{"formula": "SrAg₂SnSe₃S", "sg": "P1", "xc": "r2SCAN+rVV10", "non-polar reference's energy above the crystal [meV/atom]": 204}